Simulation summary

Sr₂Pd₄Ge₃Bi [No. 115] was studied in r²SCAN, where its Re εr at 633 nm wavelength equals -10 and its imaginary part of the dielectric constant at a wavelength of 633 nm equals 12.